Calculated properties

## GeSiV6 (Pm-3)
r2SCAN results
λ_dip (reflectance): 400 nm
reflectance R(λ_dip): 57 %

## PRu2W (P4/mmm)
r2SCAN results
principal component of the electric field gradient at the phosphorus site: -0.83 ×10²¹ V/m²
P quadrupolar asymmetry parameter η_Q: 0.00